Simulation summary

| Crystal | Space group | Method | Result |
|---|---|---|---|
| Ag2CuTaTe4 | P-42m | r2SCAN meta-GGA | unit-cell volume 247.3 Å³; number of atoms in the cell 8; volume per atom 30.91 Å³ |
| Sr2SnS4 | Ama2 | GGA-PBEsol | unit-cell volume 733.3 Å³; number of atoms in the cell 28 |
| Hf3Sc3Ru4Ga2 | I4/mmm | PET-OMat-S (machine-learned potential) | unit-cell volume (Z = 2) 419.5 Å³ |
| Co7O8 | I-4m2 | r2SCAN+U | unit-cell volume 369.9 Å³; number of formula units Z 2 |
| MgZnSc4N4F4 | F-43m | SevenNet-0 (machine-learned potential) | unit-cell volume 755.4 Å³; number of formula units Z 4; volume per atom 13.49 Å³ |
| LiBiSn2O6 | R3 | r2SCAN meta-GGA | unit-cell volume (hexagonal axes, 30 atoms) 376.9 Å³ |
| LaCoRhSi2 | I-4m2 | r2SCAN meta-GGA | unit-cell volume (Z = 2) 170.8 Å³; volume per atom 17.08 Å³ |
| Be3ZnSSe3 | R3m | GGA-PBE | unit-cell volume (hexagonal axes, 24 atoms) 433.0 Å³ |